DFT results

[r2SCAN+U] CsNiIrF6 (space group Imma, orthorhombic): hole mass (along b) = 2.1 m_e
[r2SCAN meta-GGA] LiIrTl2H6 (space group P-3m1, trigonal): hole mass (in the ab plane) = 1.1 m_e, hole mass (along c) = 0.74 m_e
[r2SCAN+rVV10] Li4TlBr5 (space group P3m1): hole mass (in the ab plane) = 4.8 m_e
[r2SCAN meta-GGA] Ca2H2Te (space group I4/mmm, tetragonal): hole mass (in the ab plane) = 0.36 m_e